Calculated properties

compound, space group, system, method, remark, result
In₂O₆Te, "P321, trigonal", "substitutional carbon impurity at the oxygen site, Wyckoff site 6g, x = 0.09, y = 0.21, z = 0.22", r2SCAN with HSE06 band edges, further charges may be stable, ZPL energy for hole capture by the +3 charge state 2.47 eV; lattice relaxation energy for hole capture by the +3 charge state 0.98 eV; average vibrational quantum for hole capture by a center of charge +3 65 meV; lower bound on the Huang–Rhys factor S for hole capture in charge state +3 15.1; PL peak position for radiative hole capture by the +3 charge state 1.49 eV
P₂SiSn, "I4̄2d, tetragonal", -, DFT-r2SCAN, without LO-TO splitting, highest optical phonon frequency at Γ 482 cm-1
C₂EuMnO₆, "R3̄, rhombohedral", -, r2SCAN+U, -, O quadrupolar coupling magnitude 7.58 MHz; frequency of the uppermost O NQR line 2.02 MHz
alpha-quartz O₂Si, "P3₂21, trigonal", substitutional carbon impurity at the oxygen site next to a substitutional gallium impurity at the silicon site, DFT-HSE06, C_O–Ga_Si(-3) may not be converged; C_O–Ga_Si can rearrange into a lower defect, binding energy of the complex (energy cost of separating the pair) for C_O (q = -2) + Ga_Si (q = -1) ⇌ (C_O-Ga_Si) (q = -3) -1.43 eV
Cd3ZnS3Te, R3m, -, PET-OMAD-S (machine-learned potential), -, single-crystal elastic constant C44 16.64 GPa; Hill-averaged Poisson ratio 0.353; longitudinal acoustic velocity (polycrystalline average) 3.988 km s⁻¹; isotropic aggregate V_S 1.901 km s⁻¹; θ_D from elastic constants 216.7 K
La3In2, Immm, (001) surface, DFT-r2SCAN, -, surface energy per unit area 0.83 J m⁻²
CsMg4Pb2, R-3m, -, DFT-r2SCAN, -, average interband ε₂ between 800 and 2500 nm 21
AgAlTe2, P42/m, -, vdW-DF3-opt1, -, single-crystal elastic constant C13 4.33 GPa; single-crystal elastic constant C33 28.22 GPa; single-crystal elastic constant C44 1.49 GPa; Hill-averaged Poisson ratio 0.339